## WMo2STe3Se2 (Cm)
optB86b-vdW results
unit cell volume (18 atoms): 414.1 Å³

## SrCl2 (Pnma)
HSE06 results
unit cell volume: 367.4 Å³
number of atoms in the cell: 12
volume per atom: 30.62 Å³

## BaCu (P6_3/mmc)
PBE results
unit cell volume (8 atoms): 291.3 Å³

## aragonite (CaCO3)
r2SCAN0 results
unit cell volume: 222.0 Å³
number of formula units Z: 4